{"compound": "R-3m PdCoO2(0001) on I-42m Ag2ZnSnS4(103)", "method": "r2SCAN+rVV10", "remark": "this method failed a lab check: work of separation", "separation work [J m⁻²]": 2.66}